DFT results

We ran r²SCAN on EuGe2RhRu (No. 119) and found that its imaginary part of the dielectric constant due to interband transitions at 3 eV is 9.9 and its imaginary part of the dielectric constant due to interband transitions at 5 eV is 7.2.
When CaCoSi3 (No. 107) is calculated with r²SCAN, the imaginary part of the dielectric constant due to interband transitions at 0.5 eV is 70, the imaginary part of the dielectric constant due to interband transitions at 0.75 eV is 43, the imaginary part of the dielectric constant due to interband transitions at 1 eV is 31, the imaginary part of the dielectric constant due to interband transitions at 1.25 eV is 40, the imaginary part of the dielectric constant due to interband transitions at 1.5 eV is 26 and the imaginary part of the dielectric constant due to interband transitions at 2 eV is 19.